Calculated properties

At the r2SCAN+rVV10 level, Y₃Co₂ (Pnnm, No. 58) shows a magnetization M of 0.00 μB/atom.